According to r2SCAN+U, triclinic Ba2 Cu2 F12 Ni1 (P-1) has an effective density of valence states at 300 K of 1.5e+20 per cm³, a distance to the next valence band of its spin of 0.62 eV and a distance to the valence top of the other spin of 0.27 eV. According to HSE06, substitutional Ba on the Y site (Ba_Y) in rhombohedral In1 Se2 Y1 (R-3m) (site fraction 1/7) (remark: doubtful: it includes the strain energy of another functional's geometry) has a substitution energy of 1.48 eV. According to r2SCAN+SOC, the (100) surface of CaPdBi (Pnma) (11.1 Å film) (remark: doubtful: the cells may differ in a second way, such as a distortion that only some of them made, so their differences needn't come from the stated change) has a density of states within about 0.2 eV of the Fermi level of 0.457 states/eV per atom. According to r2SCAN with HSE06 band edges, substitutional Cl on the O site (Cl_O) in perovskite YGaO3 (defect on 8d at 0.2, 0.55, 0.7, under the growth conditions where it forms most easily) (remark: further charges may be stable) has a formation energy with Fermi level at valence band top (charge +1) of -0.55 eV and a formation energy with Fermi level at valence band top (charge -1) of 11.21 eV. According to r2SCAN+U, monoclinic Ga2 Ni1 O6 V1 (C2/c) has a formation energy of -2.06 eV per atom. According to PBEsol, monoclinic Ag5 As2 Cu1 S8 (C2) (pressurized to 1 GPa) has a volume of 20.8 Å³ per atom. According to r2SCAN, trigonal Gd1 O2 S1 Y1 (P3m1) has a hole mass (in the ab plane) of 0.88 m_e and a hole mass (along c) of 5.6 m_e. At the r2SCAN level, orthorhombic Ba1 Co1 P2 Rh4 (Immm) shows a volume of 15.7 Å³ per atom. According to r2SCAN, rhombohedral B38 Ba7 O6 (R-3) has a calculated band gap of 0.81 eV. At the PET-MAD-S 1.6+D3(BJ) (machine-learned potential) level, CaAlAsO (P63mc) shows a lowest optical phonon at the zone centre (negative if imaginary) of 84.35 cm⁻¹, a mean lattice thermal conductivity at 300 K of 9.785 W/(m K), a lattice thermal conductivity across the c axis at 300 K of 11.02 W/(m K), a lattice thermal conductivity along the c axis at 300 K of 7.314 W/(m K) and a mean lattice thermal conductivity at 300 K with a single isotope of each element of 9.859 W/(m K). At the r2SCAN+rVV10 shifted to the HSE06 gap level, CsRb2TeF (P4/mmm) shows a refractive index at long wavelengths of 1.93, an electronic permittivity of 3.74, a refractive index at 589 nm of 2.04, a birefringence at long wavelengths of 0.006, a birefringence at 589 nm of 0.015 and a Abbe number of 11. At the r2SCAN+rVV10 level, orthorhombic As2 La3 Se1 (Immm) shows a states at the Fermi level per eV per atom of its element (La 5d) of 0.46, a states at the Fermi level per eV per atom of its element (La 4f) of 0.074, a states at the Fermi level per eV per atom of its element (As 4s) of 0.001, a states at the Fermi level per eV per atom of its element (As 4p) of 0.072 and a states at the Fermi level per eV per atom of its element (Se 4p) of 0.043. According to r2SCAN, orthorhombic Cu3 F6 Na1 (Cmmm) has a net magnetic moment of 0.20 μB per atom. According to r2SCAN, monoclinic F1 Ho1 O3 Se1 (P2_1/c) (at 300 kelvin) has a lattice thermal conductivity within one 100 nm grain (a) of 2.6 W/(m K), a lattice thermal conductivity within one 100 nm grain (b) of 2.1 W/(m K) and a lattice thermal conductivity within one 100 nm grain (c) of 2.1 W/(m K). At the r2SCAN level, a (011) slab of triclinic CuV2O6 (copper metavanadate) (P-1) (O-terminated, with V beneath) shows a moment within spheres of topmost atoms (Cu) of 0.61 μB. According to HISS, a (010) slab of monoclinic ordered Hg0.5Zn0.5Se (Cm) (10.3 Å thick) has a calculated smallest direct gap of 2.027 eV. In experiments on (NO2)ClO4 (C2/c), the density is 2.22 g/cm³ (solid, given as specific gravity). At the r2SCAN+rVV10 level, (NO2)ClO4 (C2/c) shows an energy above hull of 123 meV/atom, a cohesive energy of 2.92 eV/atom and a density of 2.39 g/cm³. According to r2SCAN, monoclinic Ca2 Mg1 Np1 O6 (P2_1/c) has a nearest neighbours (Np–O) of 2.06 Å, a nearest neighbours (Mg–O) of 2.10 Å and a nearest neighbours (Ca–O) of 2.33 Å. According to r2SCAN, substitutional Pt on the Co site at the CoSi2(001)/Si(001) interface with a half-filled Co layer (at a coverage of 1.69 × 10¹⁴ atoms cm⁻²) (remark: the contact is strongly strained; an idealized interface; this method failed its lab check) has an energy relative to the main interface site (in place of Si, in the interior of Si) of 1.94 eV, an energy relative to the main interface site (in place of Co, in the first atomic layer of CoSi2) of 0.00 eV, an energy relative to the main interface site (in place of Co, in the third atomic layer of CoSi2) of 0.26 eV and an energy relative to the main interface site (in place of Co, in the interior of CoSi2) of 0.17 eV. At the r2SCAN+rVV10 level, Tl3ZrSb3S8 (R-3m) shows a calculated least direct gap of 0.66 eV and a calculated band gap with spin-orbit coupling of 0.45 eV. At the r2SCAN+rVV10 level, orthorhombic Cl2 Cs1 F1 Li2 (Cmcm) shows an energy above hull of 71 meV/atom, a cohesive energy of 3.74 eV/atom and a density of 2.78 g/cm³. According to r2SCAN, monoclinic Ir1 La2 Na1 O6 (P2_1/c) has a mean on site force constant (Na) of 97 N/m, a mean on site force constant (La) of 159 N/m, a mean on site force constant (Ir) of 665 N/m and a mean on site force constant (O) of 171 N/m. At the r2SCAN level, monoclinic Al4 Sc3 Zn2 (C2/m) shows a colour CIELAB (L*) of 75, a colour CIELAB (a*) of 2, a colour CIELAB (b*) of 6 and a colour CIELAB (C*) of 6. At the r2SCAN with HSE06 band edges level, a Ti vacancy (V_Ti) in orthorhombic O9 Pb3 Ti2 Zr1 (Pmm2) (at the allowed chemical potentials that minimize its formation energy) shows a formation energy with Fermi level at valence band top (charge +1) of 4.30 eV, a formation energy with Fermi level at valence band top (charge 0) of 4.40 eV, a formation energy with Fermi level at valence band top (charge -1) of 5.16 eV, a formation energy with Fermi level at valence band top (charge -2) of 6.01 eV and a formation energy with Fermi level at valence band top (charge -4) of 6.86 eV. At the r2SCAN level, a (311) slab of cubic Laves phase CaAl2 shows a surface energy of 0.98 J/m². At the Boltzmann equation in r2SCAN level, rhombohedral ordered Ge0.5Si0.5 (R-3m) shows a share of the lattice thermal conductivity that is tunnelling between modes at 300 K by the Boltzmann equation in r2SCAN of 0.15 %, a ratio of the best direction's lattice thermal conductivity to the worst's at 300 K by the Boltzmann equation in r2SCAN of 1.29, a lattice thermal conductivity in its worst direction at 300 K by the Boltzmann equation in r2SCAN of 55.41 W/(m K), a mean width of the phonons, as a share of their frequency, at 300 K by the Boltzmann equation in r2SCAN of 0.30 % and a mean lattice thermal conductivity in r2SCAN at 300 K of 66.0 W/(m K). According to Stillinger-Weber (force field), monoclinic Cd2 Hg4 Se1 Te5 (Cm) has a bulk modulus of 44 GPa. At the r2SCAN level, tetragonal Cu1 Hf1 Ru2 (P4/mmm) shows a volume of 14.6 Å³ per atom. At the r2SCAN+U level, monoclinic NiV2O6 (nickel metavanadate) (C2/m) shows a formation energy of -2.10 eV per atom. According to PBEsol, monoclinic Ag1 Au1 Ba1 Bi2 Ca1 (C2/m) has a density of 8.761 g/cm³, a mean distance to the nearest neighbour of 2.995 Å, a lattice constant a of 18.72 Å, a lattice constant b of 4.849 Å, a lattice constant c of 8.387 Å and a β of the conventional cell of 116.3 °. According to r2SCAN+rVV10, amorphous Hf31Y29Zr26Al14 oxide (remark: a learned potential made the glass) has a density of 6.410 g/cm³, a Young's modulus of 125.394 GPa, a mean coordination of the cations of 6.120, a mean bond length of 2.142 Å and a formation energy of -3.688 eV/atom. At the r2SCAN level, trigonal Ag1 Ba6 Cu1 (P-31c) shows a field gradient's asymmetry (Ba) of 0.18 and a field gradient's asymmetry (Cu) of 0.00.